r2SCAN+rVV10 run on Cr2GeTe6 (P-31m) finished: layer net moment = 5.63 μB per formula unit, layer thickness between outermost nuclei = 3.33 Å, layer strain when freed = -6.9 %, layer spacing in the crystal = 5.58 Å, shortest contact between layers = 3.36 Å
r2SCAN+rVV10 run on FeYB (P4/nmm) finished: layer net moment = 2.1 μB per formula unit, layer thickness between outermost nuclei = 4.89 Å, layer strain when freed = -0.9 %, layer spacing in the crystal = 8.01 Å, shortest contact between layers = 3.92 Å